DFT results

At the r2SCAN meta-GGA level, Pd6Au3Ga in #11 shows an avg. Bader vol. (Pd) of 15.3 Å³, an avg. Bader vol. (Au) of 17.6 Å³ and an avg. Bader vol. (Ga) of 11.1 Å³.
At the r²SCAN+U level, Ag2CuF4 in #65 shows an avg. Bader vol. (Ag) of 17.4 Å³, an avg. Bader vol. (Cu) of 10.5 Å³ and an avg. Bader vol. (F) of 11.8 Å³.
According to r2SCAN meta-GGA, LaCoAl6 in #123 has an avg. Bader vol. (La) of 23.1 Å³ and an avg. Bader vol. (Co) of 29.1 Å³.
According to r²SCAN+U, α-Mn2V2O7 in #2 has an avg. Bader vol. (Mn) of 10.3 Å³, an avg. Bader vol. (V) of 7.3 Å³ and an avg. Bader vol. (O) of 15.0 Å³.
According to r2SCAN meta-GGA, YFe4Al in #216 has an avg. Bader vol. (Y) of 14.1 Å³, an avg. Bader vol. (Fe) of 15.1 Å³ and an avg. Bader vol. (Al) of 15.4 Å³.
According to r²SCAN+rVV10, hexagonal CsMgPO4·6H2O has an avg. Bader vol. (Cs) of 38.5 Å³, an avg. Bader vol. (Mg) of 4.6 Å³, an avg. Bader vol. (H) of 1.5 Å³, an avg. Bader vol. (P) of 2.8 Å³ and an avg. Bader vol. (O) of 17.4 Å³.
At the r2SCAN meta-GGA level, CuAu4Al2 in #166 shows an avg. Bader vol. (Cu) of 11.2 Å³, an avg. Bader vol. (Au) of 23.0 Å³ and an avg. Bader vol. (Al) of 6.0 Å³.
According to r²SCAN+rVV10, NH4Sn(SO4)F in #14 has an avg. Bader vol. (N) of 15.7 Å³, an avg. Bader vol. (H) of 2.6 Å³, an avg. Bader vol. (Sn) of 23.9 Å³, an avg. Bader vol. (S) of 3.5 Å³, an avg. Bader vol. (O) of 16.0 Å³ and an avg. Bader vol. (F) of 16.0 Å³.
According to r²SCAN+U+rVV10, LiMn5Br12 in C2/m has an avg. Bader vol. (Li) of 3.8 Å³, an avg. Bader vol. (Mn) of 11.8 Å³ and an avg. Bader vol. (Br) of 34.2 Å³.
At the r2SCAN meta-GGA level, TaNiVS4 in #74 shows an avg. Bader vol. (Ni) of 12.7 Å³, an avg. Bader vol. (Ta) of 12.4 Å³, an avg. Bader vol. (V) of 9.8 Å³ and an avg. Bader vol. (S) of 21.5 Å³.
According to r2SCAN meta-GGA, FrCuO2 in #63 has an avg. Bader vol. (Fr) of 42.0 Å³, an avg. Bader vol. (Cu) of 12.7 Å³ and an avg. Bader vol. (O) of 16.2 Å³.
At the r²SCAN+rVV10 level, C15H18N2O2 in #2 shows an avg. Bader vol. (C) of 10.0 Å³, an avg. Bader vol. (H) of 5.9 Å³, an avg. Bader vol. (O) of 16.8 Å³ and an avg. Bader vol. (N) of 15.4 Å³.
According to r2SCAN meta-GGA, Hf2CoSb in #11 has an avg. Bader vol. (Hf) of 15.3 Å³, an avg. Bader vol. (Co) of 19.1 Å³ and an avg. Bader vol. (Sb) of 27.7 Å³.
At the r²SCAN+rVV10 level, C7H12O10PbS in #2 shows an avg. Bader vol. (Pb) of 21.0 Å³, an avg. Bader vol. (H) of 2.9 Å³, an avg. Bader vol. (C) of 9.0 Å³, an avg. Bader vol. (O) of 16.5 Å³ and an avg. Bader vol. (S) of 5.1 Å³.
According to r2SCAN meta-GGA, BaLa5Zn6 in Cmmm has an avg. Bader vol. (Ba) of 27.8 Å³, an avg. Bader vol. (La) of 26.3 Å³ and an avg. Bader vol. (Zn) of 28.2 Å³.
At the r2SCAN meta-GGA level, SrCa4Zn5 in P4/mmm shows an avg. Bader vol. (Sr) of 21.4 Å³, an avg. Bader vol. (Ca) of 15.6 Å³ and an avg. Bader vol. (Zn) of 33.9 Å³.
At the r2SCAN meta-GGA level, LaScPt2Si2 in #164 shows an avg. Bader vol. (La) of 21.9 Å³, an avg. Bader vol. (Sc) of 9.8 Å³, an avg. Bader vol. (Pt) of 25.3 Å³ and an avg. Bader vol. (Si) of 16.6 Å³.
At the r²SCAN+rVV10 level, C26H34Ag2N10O6 in #2 shows an avg. Bader vol. (Ag) of 19.0 Å³, an avg. Bader vol. (C) of 8.4 Å³, an avg. Bader vol. (O) of 15.0 Å³, an avg. Bader vol. (N) of 15.5 Å³ and an avg. Bader vol. (H) of 5.5 Å³.
At the r2SCAN meta-GGA level, Ta4Nb2Ge3C3 in #15 shows an avg. Bader vol. (Ta) of 13.0 Å³, an avg. Bader vol. (Nb) of 12.9 Å³, an avg. Bader vol. (Ge) of 19.5 Å³ and an avg. Bader vol. (C) of 11.5 Å³.
According to r²SCAN+rVV10, C20H15BrN2OS in P-1 has an avg. Bader vol. (C) of 10.6 Å³, an avg. Bader vol. (H) of 6.4 Å³, an avg. Bader vol. (O) of 17.0 Å³, an avg. Bader vol. (N) of 11.9 Å³, an avg. Bader vol. (S) of 30.2 Å³ and an avg. Bader vol. (Br) of 34.9 Å³.
According to r2SCAN meta-GGA, TbMn6Sn6 in #191 has an avg. Bader vol. (Tb) of 18.2 Å³, an avg. Bader vol. (Mn) of 14.4 Å³ and an avg. Bader vol. (Sn) of 25.2 Å³.
At the r²SCAN+rVV10 level, Tl3PaV2Se6 in #12 shows an avg. Bader vol. (Tl) of 28.6 Å³, an avg. Bader vol. (Pa) of 19.9 Å³, an avg. Bader vol. (V) of 12.2 Å³ and an avg. Bader vol. (Se) of 28.8 Å³.
According to r2SCAN meta-GGA, Ba3Bi4O12 in #229 has an avg. Bader vol. (Ba) of 23.1 Å³, an avg. Bader vol. (Bi) of 13.6 Å³ and an avg. Bader vol. (O) of 15.1 Å³.
At the r2SCAN meta-GGA level, Nb2NiIr5 in #38 shows an avg. Bader vol. (Nb) of 11.3 Å³, an avg. Bader vol. (Ni) of 11.1 Å³ and an avg. Bader vol. (Ir) of 16.4 Å³.